DFT results

Calculations on rhombohedral CaGeSe$_{2}$ (space group R$\bar{3}$m) (temperature: 900, bands: hse06, carriers: holes, doping: 19) with strained cells' stresses (r2SCAN+rVV10) yield a longitudinal modulus, as AMSET was given it of 110 GPa.
With strained cells' stresses (r2SCAN+rVV10), we obtain for triclinic Si$_{2}$TeS (space group P1) (temperature: 900, bands: hse06, carriers: holes, doping: 19) a longitudinal modulus, as AMSET was given it of 51 GPa.